| Formula | Symmetry | System | Method | Remark | Result |
|---|---|---|---|---|---|
| Bi2Mg4O9 | No. 165 | O vacancy, Wyckoff position 12g (0.03, 0.37, 0.92) | r²SCAN with HSE06 band edges | further charges may be stable | emission width at 300 K (electron capture at charge +2) 0.57 eV |
| MgAl2SiN4 | No. 121 | substitutional Ni on the Mg site | r²SCAN with HSE06 band edges | - | emission width at 300 K (electron capture at charge +1) 0.55 eV |
| BaSb2F12 | No. 2 | substitutional O on the F site, crystallographic site 2i, (x, y, z) = (0.13, 0.46, 0.85) | r²SCAN+rVV10 with HSE06 band edges | further charges may be stable | emission width at 300 K (hole capture at charge -1) 0.77 eV |
| PdGeO4 | C2/m | interstitial H | r²SCAN+rVV10 with HSE06 band edges | further charges may be stable | emission width at 300 K (hole capture at charge 0) 0.56 eV |
| Ti3O3N2 | No. 8 | interstitial Ti | r²SCAN with HSE06 band edges | - | emission width at 300 K (hole capture at charge +3) 0.48 eV |
| ScVO4 | Cmcm | Cl on O's site, site 8f at 0 0.24 0.04 | r²SCAN with HSE06 band edges | further charges may be stable | emission width at 300 K (hole capture at charge 0) 0.71 eV |
| BaLa2PtO5 | P4/mbm | Y on Ba's site | r²SCAN with HSE06 band edges | - | emission width at 300 K (hole capture at charge 0) 0.69 eV |
| P2TeS6 | R3 | S vacancy, site 9b at 0 0.68 0.14 | r²SCAN+rVV10 with HSE06 band edges | From another starting structure this defect rearranged the whole cell, so a lower form exists, its energies are upper limits, and its levels may be wrong | emission width at 300 K (electron capture at charge -1) 0.41 eV |
| bixbyite In2O3 | - | substitutional Mo on the In site, Wyckoff position 24d at (0.28, 0, 0.25) | DD-RSH-CAM | further charges may be stable | emission width at 300 K (hole capture at charge +2) 0.68 eV |
| rhombohedral DyOF | - | substitutional N on the O site | r²SCAN with HSE06 band edges | further charges may be stable | emission width at 300 K (electron capture at charge 0) 0.66 eV |
| defect chalcopyrite ZnGa2Te4 | - | Te vacancy | r²SCAN+rVV10 with HSE06 band edges | - | emission width at 300 K (electron capture at charge +2) 0.43 eV |
| cubic Y2O3 | Ia-3 | B on Y's site, site 8a at 0 0 0 | r²SCAN with HSE06 band edges | further charges may be stable | emission width at 300 K (electron capture at charge +1) 0.64 eV |
| Ba3HfF10 | Cmcm | F vacancy, site 8f at 0 0.4 0.04 | r²SCAN with HSE06 band edges | - | emission width at 300 K (hole capture at charge 0) 0.82 eV |
| double perovskite Ca2MgWO6 | - | substitutional Al on the Mg site | r²SCAN with HSE06 band edges | further charges may be stable | emission width at 300 K (hole capture at charge 0) 0.68 eV |
| Rb2WO4 | C2/m | Ba on Rb's site, site 4i at 0.01 0 0.24 | r²SCAN with HSE06 band edges | further charges may be stable | emission width at 300 K (hole capture at charge 0) 0.77 eV |
| Sr2Ti3O8 | No. 12 | substitutional Al on the Ti site, Wyckoff position 2a (0, 0, 0) | r²SCAN with HSE06 band edges | - | emission width at 300 K (electron capture at charge 0) 0.81 eV |
| MgAl2S4 | No. 166 | substitutional Si on the Al site | r²SCAN+rVV10 with HSE06 band edges | - | emission width at 300 K (hole capture at charge -1) 0.56 eV |
| 2H-MoS2 | P63/mmc | I on S's site | DD-RSH-CAM | - | emission width at 300 K (hole capture at charge 0) 0.19 eV |
| ZnAu2F8 | No. 14 | antisite Au on the Zn sublattice | r²SCAN with HSE06 band edges | - | emission width at 300 K (electron capture at charge +1) 0.48 eV |
| double perovskite Ba2InNbO6 | - | substitutional N on the O site | r²SCAN with HSE06 band edges | further charges may be stable | emission width at 300 K (electron capture at charge 0) 0.68 eV |
| Y(CN2)F | No. 11 | F vacancy | r²SCAN with HSE06 band edges | - | emission width at 300 K (hole capture at charge 0) 0.66 eV |
| beta-ZnP2 | P21/c | Si on P's site, site 4e at 0.08 0.74 0.89 | HSE | - | emission width at 300 K (hole capture at charge -1) 0.23 eV |
| ordered Ba1.5Sr1.5SbN | No. 194 | substitutional C on the Sb site, Wyckoff position 2a (0, 0, 0) | r²SCAN+rVV10 with HSE06 band edges | - | emission width at 300 K (hole capture at charge -1) 0.31 eV |
| Ca2LaNbO6 | No. 7 | substitutional Ti on the Nb site | r²SCAN with HSE06 band edges | - | emission width at 300 K (electron capture at charge 0) 0.69 eV |